Calculated properties

RbPSe$_6$ in #29 by rVV10 -> volume of the unit cell 938.2 Å³, number of formula units Z 4, volume per atom 29.32 Å³
ordered Sc$_{0.5}$Al$_{0.25}$In$_{0.25}$N in #5 by PET-OMat-S (machine-learned potential) -> conventional cell volume 358.2 Å³, number of atoms in the cell 32
CaIrO3-type NaCoF$_3$ by MACE-MPA-0 (machine-learned potential) -> unit cell volume (20 atoms) 248.6 Å³, volume per atom 12.43 Å³
GaAl3N4 in Pmn21 by DFT-r2SCAN -> cell volume (16 atoms) 170.2 Å³
BaCrV$_2$O$_8$ in #164 by DFT-r2SCAN -> unit-cell volume (12 atoms) 181.8 Å³, volume per atom 15.15 Å³
WOsB2 in Amm2 by DFT-r2SCAN -> conventional cell volume (8 atoms) 81.20 Å³
Zn$_2$AsP in #29 by DFT-HSE06 -> cell volume 296.5 Å³, number of formula units Z 4
LaOBiTe$_2$ in #129 by MACE-MPA-0 (machine-learned potential) -> unit cell volume (Z = 2) 296.1 Å³
Si in Pm-3m by GFN1-xTB (tight binding) -> cell volume 17.38 Å³, number of atoms in the cell 1, volume per atom 17.38 Å³
AlBAs2 in Amm2 by PBE+D3(BJ) -> volume of the unit cell (24 atoms) 498.7 Å³
HfWMo2N4 in No. 10 by revPBE -> conventional cell volume (Z = 1) 85.58 Å³
Ge$_2$SnTiO$_6$ in #99 by DFT-PBEsol -> unit cell volume (10 atoms) 128.5 Å³
Nb$_3$B$_4$ in #71 by DFT-r2SCAN -> volume of the conventional unit cell (14 atoms) 146.4 Å³, volume per atom 10.46 Å³
bridgmanite (MgSiO3) in Pnma by DFT-PBEsol -> unit cell volume (20 atoms) 163.8 Å³
Nb$_3$SeS$_3$ in #176 by r2SCAN+rVV10 -> cell volume 284.6 Å³, number of atoms in the cell 14
Pb2Cd2SSe3 in R3m by SG4 -> cell volume (hexagonal axes) 756.1 Å³, number of formula units Z 3, volume per atom 31.50 Å³
PtCoNi$_2$Si$_2$ in #99 by DFT (LDA) -> unit-cell volume (6 atoms) 69.38 Å³, volume per atom 11.56 Å³
Nb$_3$Pd$_4$Si$_4$ in #71 by r2SCAN+SOC -> conventional cell volume 335.5 Å³, number of atoms in the cell 22
BF$_2$ in #14 by DFT (LDA) -> unit cell volume 141.6 Å³, number of atoms in the cell 12
SrPtAuAl$_2$ in #129 by DFT-r2SCAN -> cell volume (10 atoms) 205.3 Å³, volume per atom 20.53 Å³
In$_3$AlP$_3$Bi in #8 by PET-OMat-S+D3(BJ) (machine-learned potential) -> conventional cell volume (16 atoms) 425.1 Å³
TiNbMoCu$_5$ in #123 by PET-OMat-S (machine-learned potential) -> conventional cell volume (8 atoms) 109.8 Å³
RbIBrCl in Cm by r2SCAN+rVV10 -> unit cell volume 290.1 Å³, number of atoms in the cell 8
GaBN2 in P-6m2 by PET-MAD-S 1.6+D3(BJ) (machine-learned potential) -> unit-cell volume 51.09 Å³, number of atoms in the cell 4